## monoclinic Rh₅Ge (C2/m), -1.5% biaxial strain parallel to (001)
DFT-r2SCAN results
largest Ge–ligand distance in the first coordination shell: 2.695 Å
εzz (z normal to the (001) plane): 1.114 %